Computed values

Crystal	Space group	Method	Remark	Total magnetic moment [μB/formula unit]
1T-VS2	-	rVV10	-	0.58
K2NaNiF6	I4/mmm	r2SCAN+U	the magnetic order is undecided	1.0
Mn3FePt2	P4/mmm	r²SCAN	another spin order may be lower	14.67
V2CoRu3GeAs	Pmm2	PBEsol	-	3.98
anticotunnite Cs2Se	-	r²SCAN	-	0.00
Hg2Cd2ZnTe5	I-4m2	r²SCAN	-	0.00
PbZrO3	R3c	r²SCAN	-	0.00
Co3AgC	Pm-3m	LDA (VWN)	another spin order may be lower	2.11
orthoferrite TmFeO3	-	PBE+U	in its own antiferromagnetic order; 4f moments left out	0.00
Mo2CoNiSi2	R-3m	PBEsol	doubtful; another spin order may be lower	1.78
Rh3Cd2Ge	Cmmm	r²SCAN	-	0.00
VSTe	R-3m	PBEsol+SOC	doubtful; other calculations of this phase find no net moment	1.06
Hf4GaSn2N2	P63/mmc	r²SCAN	-	0.00
KBaCaNbO5	P4/nmm	r²SCAN	-	0.00
UIr2Ge2	P4/nmm	PBEsol	not the ground state	1.47
tungstenite (WS2)	P63/mmc	r2SCAN+rVV10	-	0.00
SrSm2S2F4	P-4m2	r²SCAN	4f moments left out	0.00
Mg6CrVO8	P4/mmm	r²SCAN	-	0.00
WMoTe4	Pmn21	r2SCAN+rVV10	-	0.00
Ba3Ca4H12Br2	P-6	r²SCAN	-	0.00
ZnHf(BO3)2	R-3	r2SCAN+rVV10	-	0.00
UPS	P4/nmm	HSE06	-	2.67
YSc3Al8	P-4m2	PBE	-	0.00
Ta3Co5B2	P4/mbm	r²SCAN	-	0.00